DFT results

[DFT (r2SCAN)] tetragonal VSrH2O (I4/mcm): bulk modulus divided by modulus of rigidity = 1.37, speed of sound (longitudinal) = 6.50 km s⁻¹, shear wave velocity = 3.95 km s⁻¹, average sound speed v_avg = 4.36 km s⁻¹, θ_Debye = 578 K, theoretical minimum κL = 1.6 W/m·K
[DFT (r2SCAN)] rhombohedral AlAgMg6Ba2 (R-3m) (remark: metallic, and in good metals electrons carry most of the heat): bulk modulus divided by modulus of rigidity = 1.63, speed of sound (longitudinal) = 4.33 km s⁻¹, shear wave velocity = 2.52 km s⁻¹, average sound speed v_avg = 2.79 km s⁻¹, θ_Debye = 268 K, theoretical minimum κL = 0.54 W/m·K
[DFT (r2SCAN)] hexagonal Zn3Ni (P63/mmc) (remark: metallic, and in good metals electrons carry most of the heat): bulk modulus divided by modulus of rigidity = 2.69, speed of sound (longitudinal) = 4.88 km s⁻¹, shear wave velocity = 2.43 km s⁻¹, average sound speed v_avg = 2.73 km s⁻¹, θ_Debye = 349 K, theoretical minimum κL = 1.0 W/m·K
[r2SCAN+rVV10] Rb3Tm2Cu4Br13 (Pn-3): bulk modulus divided by modulus of rigidity = 3.05, speed of sound (longitudinal) = 2.80 km s⁻¹, shear wave velocity = 1.33 km s⁻¹, average sound speed v_avg = 1.50 km s⁻¹, θ_Debye = 145 K, theoretical minimum κL = 0.32 W/m·K
[DFT (r2SCAN)] beta-uranyl sulfate: bulk modulus divided by modulus of rigidity = 1.44, speed of sound (longitudinal) = 3.23 km s⁻¹, shear wave velocity = 1.94 km s⁻¹, average sound speed v_avg = 2.15 km s⁻¹, θ_Debye = 256 K, theoretical minimum κL = 0.64 W/m·K
[DFT (r2SCAN)] rhombohedral KBO2 (potassium metaborate) (R-3c): bulk modulus divided by modulus of rigidity = 2.43, speed of sound (longitudinal) = 4.92 km s⁻¹, shear wave velocity = 2.54 km s⁻¹, average sound speed v_avg = 2.84 km s⁻¹, θ_Debye = 350 K, theoretical minimum κL = 0.95 W/m·K
[DFT (r2SCAN)] monoclinic Al4Cu2Ca3 (C2/m) (remark: metallic, and in good metals electrons carry most of the heat): bulk modulus divided by modulus of rigidity = 2.24, speed of sound (longitudinal) = 5.30 km s⁻¹, shear wave velocity = 2.81 km s⁻¹, average sound speed v_avg = 3.14 km s⁻¹, θ_Debye = 334 K, theoretical minimum κL = 0.78 W/m·K
[DFT (r2SCAN)] rhombohedral SnCr3Cu2S8 (R-3m) (remark: metallic, and in good metals electrons carry most of the heat): bulk modulus divided by modulus of rigidity = 2.31, speed of sound (longitudinal) = 5.76 km s⁻¹, shear wave velocity = 3.02 km s⁻¹, average sound speed v_avg = 3.38 km s⁻¹, θ_Debye = 383 K, theoretical minimum κL = 0.96 W/m·K
[DFT (r2SCAN)] orthorhombic Zn3CuLa3 (Imm2) (remark: metallic, and in good metals electrons carry most of the heat): bulk modulus divided by modulus of rigidity = 3.48, speed of sound (longitudinal) = 3.10 km s⁻¹, shear wave velocity = 1.41 km s⁻¹, average sound speed v_avg = 1.59 km s⁻¹, θ_Debye = 163 K, theoretical minimum κL = 0.39 W/m·K
[DFT (r2SCAN)] cubic Zn4WHf (F-43m) (remark: metallic, and in good metals electrons carry most of the heat): bulk modulus divided by modulus of rigidity = 1.61, speed of sound (longitudinal) = 4.99 km s⁻¹, shear wave velocity = 2.91 km s⁻¹, average sound speed v_avg = 3.23 km s⁻¹, θ_Debye = 392 K, theoretical minimum κL = 1.0 W/m·K
[r2SCAN+rVV10] Nb2PTe2 (R-3m) (remark: metallic, and in good metals electrons carry most of the heat): bulk modulus divided by modulus of rigidity = 2.06, speed of sound (longitudinal) = 3.36 km s⁻¹, shear wave velocity = 1.82 km s⁻¹, average sound speed v_avg = 2.03 km s⁻¹, θ_Debye = 212 K, theoretical minimum κL = 0.48 W/m·K
[DFT (r2SCAN)] orthorhombic CoCuGeS4 (Imma): bulk modulus divided by modulus of rigidity = 1.71, speed of sound (longitudinal) = 6.36 km s⁻¹, shear wave velocity = 3.64 km s⁻¹, average sound speed v_avg = 4.05 km s⁻¹, θ_Debye = 475 K, theoretical minimum κL = 1.2 W/m·K
[r2SCAN+rVV10] rhombohedral InYSeS (R3m): bulk modulus divided by modulus of rigidity = 1.92, speed of sound (longitudinal) = 3.54 km s⁻¹, shear wave velocity = 1.96 km s⁻¹, average sound speed v_avg = 2.19 km s⁻¹, θ_Debye = 217 K, theoretical minimum κL = 0.46 W/m·K
[DFT (r2SCAN)] Mg2Pd2Pt3 (C2/m) (remark: metallic, and in good metals electrons carry most of the heat): bulk modulus divided by modulus of rigidity = 2.72, speed of sound (longitudinal) = 4.33 km s⁻¹, shear wave velocity = 2.15 km s⁻¹, average sound speed v_avg = 2.41 km s⁻¹, θ_Debye = 289 K, theoretical minimum κL = 0.78 W/m·K
[DFT (r2SCAN)] monoclinic Ga3Ba6O (P21) (remark: metallic, and in good metals electrons carry most of the heat): bulk modulus divided by modulus of rigidity = 2.25, speed of sound (longitudinal) = 2.42 km s⁻¹, shear wave velocity = 1.28 km s⁻¹, average sound speed v_avg = 1.43 km s⁻¹, θ_Debye = 126 K, theoretical minimum κL = 0.24 W/m·K
[DFT (r2SCAN)] monoclinic Ru2Sc3Y2 (C2/m) (remark: metallic, and in good metals electrons carry most of the heat): bulk modulus divided by modulus of rigidity = 2.75, speed of sound (longitudinal) = 4.52 km s⁻¹, shear wave velocity = 2.24 km s⁻¹, average sound speed v_avg = 2.51 km s⁻¹, θ_Debye = 264 K, theoretical minimum κL = 0.63 W/m·K
[DFT (r2SCAN)] Sc4TiAu5 (P4/mmm) (remark: metallic, and in good metals electrons carry most of the heat): bulk modulus divided by modulus of rigidity = 3.06, speed of sound (longitudinal) = 4.04 km s⁻¹, shear wave velocity = 1.93 km s⁻¹, average sound speed v_avg = 2.17 km s⁻¹, θ_Debye = 242 K, theoretical minimum κL = 0.62 W/m·K
[DFT (r2SCAN)] tetragonal Al2Au2Dy (P4/nmm) (remark: metallic, and in good metals electrons carry most of the heat): bulk modulus divided by modulus of rigidity = 2.93, speed of sound (longitudinal) = 3.99 km s⁻¹, shear wave velocity = 1.93 km s⁻¹, average sound speed v_avg = 2.17 km s⁻¹, θ_Debye = 241 K, theoretical minimum κL = 0.61 W/m·K
[r2SCAN+U] triclinic NiCu3F6 (P-1) (remark: metallic, and in good metals electrons carry most of the heat): bulk modulus divided by modulus of rigidity = 3.12, speed of sound (longitudinal) = 3.62 km s⁻¹, shear wave velocity = 1.72 km s⁻¹, average sound speed v_avg = 1.93 km s⁻¹, θ_Debye = 241 K, theoretical minimum κL = 0.69 W/m·K
[DFT (r2SCAN)] trigonal AlCuCoHf (P-3m1) (remark: metallic, and in good metals electrons carry most of the heat): bulk modulus divided by modulus of rigidity = 1.80, speed of sound (longitudinal) = 5.14 km s⁻¹, shear wave velocity = 2.91 km s⁻¹, average sound speed v_avg = 3.23 km s⁻¹, θ_Debye = 393 K, theoretical minimum κL = 1.0 W/m·K
[DFT (r2SCAN)] rhombohedral ZnV7 (R-3m) (remark: metallic, and in good metals electrons carry most of the heat): bulk modulus divided by modulus of rigidity = 2.48, speed of sound (longitudinal) = 5.63 km s⁻¹, shear wave velocity = 2.88 km s⁻¹, average sound speed v_avg = 3.23 km s⁻¹, θ_Debye = 405 K, theoretical minimum κL = 1.1 W/m·K
[DFT (r2SCAN)] tetragonal GaCu4Ni4 (I4/mmm) (remark: metallic, and in good metals electrons carry most of the heat): bulk modulus divided by modulus of rigidity = 2.41, speed of sound (longitudinal) = 5.50 km s⁻¹, shear wave velocity = 2.84 km s⁻¹, average sound speed v_avg = 3.18 km s⁻¹, θ_Debye = 423 K, theoretical minimum κL = 1.2 W/m·K
[DFT (r2SCAN)] rhombohedral Sn4AgIr2 (R-3m) (remark: metallic, and in good metals electrons carry most of the heat): bulk modulus divided by modulus of rigidity = 2.98, speed of sound (longitudinal) = 3.69 km s⁻¹, shear wave velocity = 1.78 km s⁻¹, average sound speed v_avg = 2.00 km s⁻¹, θ_Debye = 214 K, theoretical minimum κL = 0.52 W/m·K
[DFT (r2SCAN)] tetragonal PdZr4Si (P4/mcc) (remark: metallic, and in good metals electrons carry most of the heat): bulk modulus divided by modulus of rigidity = 2.46, speed of sound (longitudinal) = 5.35 km s⁻¹, shear wave velocity = 2.75 km s⁻¹, average sound speed v_avg = 3.08 km s⁻¹, θ_Debye = 338 K, theoretical minimum κL = 0.82 W/m·K